Calculated properties

## Rb<sub>2</sub>SiS<sub>3</sub> [C2/m]
r2SCAN+rVV10 and r2SCAN results
strongest infrared line: 491 cm-1
strongest infrared line's intensity: 581 km/mol
total infrared intensity: 1578 km/mol
highest polar longitudinal frequency: 626 cm-1

## BaAu<sub>2</sub>Al [Pnma]
r2SCAN results
bulk modulus: 60 GPa